First-principles data

FrCsH2O2 in Cm | HSE12s (remark: doubtful: it includes the strain energy of another functional's geometry) | energy of mixing from FrHO and CsHO in the Cmc21 structure: 1.287 meV/atom